Within MACE-MPA-0 (machine-learned potential), Ir6RuZr (P4/mmm) is found to have a lowest optical-branch frequency at the BZ center (negative for an imaginary mode) of 102.6 cm-1. GaAl2EuSi (I4mm) was studied in DFT (PBEsol), where its lowest optical-branch frequency at the BZ center (negative for an imaginary mode) equals 110.0 cm-1. RuTi5 (Cmmm) was studied in MACE-MPA-0 (machine-learned potential), where its lowest optical-branch frequency at the BZ center (negative for an imaginary mode) equals 108.8 cm-1. Within vdW-DF2, SnNI (P4/nmm) (same cell size and shape as CeNI) is found to have a lowest optical-branch frequency at the BZ center (negative for an imaginary mode) of -48.31 cm-1. CuNa4RbO2Se (P4/mmm) was studied in HSE12, where its lowest optical-branch frequency at the BZ center (negative for an imaginary mode) equals 62.43 cm-1. CuF3 (C2/m) (-1.6% biaxial strain in the (001) plane) was studied in rVV10, where its lowest optical-branch frequency at the BZ center (negative for an imaginary mode) equals 150.8 cm-1. Within r2SCAN meta-GGA, TlIrHfMg (F-43m) is found to have a lowest optical-branch frequency at the BZ center (negative for an imaginary mode) of 117.3 cm-1 and a Δn (ne − no) of 0.000. Within DFT (PBEsol), SnZnCdSe4 (I-4) (biaxial ε∥ = +2%, (001) plane) is found to have a lowest optical-branch frequency at the BZ center (negative for an imaginary mode) of 56.86 cm-1.